First-principles data

| compound | space group | theory | result |
|---|---|---|---|
| hexagonal BiRb3 | - | r2SCAN+rVV10 | principal component of the electric field gradient at the bismuth site 7.12 ×10²¹ V/m²; Bi quadrupolar asymmetry parameter ηQ 0.00; absolute value of the nuclear quadrupole coupling constant of bismuth 72.6 MHz; highest nuclear quadrupole resonance frequency of bismuth 12.1 MHz |
| monoclinic PaCsBr4 | No. 12 | r2SCAN+rVV10 | hole effective mass along [001] 10 mₑ |
| triclinic ordered Zr0.5Ti0.5NbO3N | No. 2 | r2SCAN with the gap of HSE06, with independent particles | optical constant k of the film at 532 nm 0.00; film RI at 532 nm 2.57 |
| monoclinic Ru2ReN10H30Cl10 | No. 12 | r2SCAN+rVV10 | hull distance 36 meV per atom; crystal binding energy relative to isolated atoms 3.51 eV atom⁻¹; volumetric mass density 2.63 g/cm3; energy of formation including the spin-orbit interaction -0.630 eV atom⁻¹ |